First-principles data

Calculations on Sc2Cu2STe3 (space group C2) with MACE-MPA-0 (machine-learned potential) yield a cell volume V of 378.5 Å³ and a number of atoms in the cell of 16. Calculations on BaSr4S5 (space group I4/m) with r²SCAN yield a unit cell volume of 575.6 Å³, a number of formula units Z of 2 and a volume per atom of 28.78 Å³. With HSE, we obtain for Mo6N (space group P-31m) a volume of the unit cell (Z = 1) of 98.46 Å³. Calculations on In4SbP3 (space group Cm) with GGA-PBEsol yield a conventional cell volume (16 atoms) of 440.1 Å³. With CHGNet 0.3.0 (machine-learned potential), we obtain for Zr3HfSe8 (space group R-3m) a cell volume V (hexagonal axes) of 857.8 Å³ and a number of formula units Z of 3. Calculations on YFeO3 orthoferrite with GGA-PBEsol yield a conventional cell volume (20 atoms) of 209.5 Å³. Calculations on Pb2CGe (space group P-4m2) with GGA-PBEsol yield a volume of the conventional unit cell of 98.76 Å³ and a number of atoms in the cell of 4. With r²SCAN, we obtain for CaSr2Ge2N2 (space group P21/m) a volume of the conventional unit cell of 298.5 Å³ and a number of formula units Z of 2. With GGA-PBEsol, we obtain for Li7SbO6 (space group R3) a cell volume (hexagonal axes) of 387.5 Å³, a number of formula units Z of 3 and a volume per atom of 9.227 Å³. With HSE, we obtain for SrRa3O4 (space group Cmmm) a volume of the conventional unit cell (16 atoms) of 348.4 Å³. Calculations on Ga2BAs3 (space group Imm2) with GGA-PBE yield a cell volume V of 242.6 Å³ and a number of formula units Z of 2. Calculations on Sb8Se5STe6 (space group P1) with PBE+D3(BJ) yield a unit cell volume of 577.5 Å³, a number of atoms in the cell of 20 and a volume per atom of 28.87 Å³.